PET-MAD-S 1.6 (machine-learned potential) run on Pb2InPd2RuMg3 (Amm2, orthorhombic) finished: volume of the conventional unit cell = 347.4 Å³, number of atoms in the cell = 18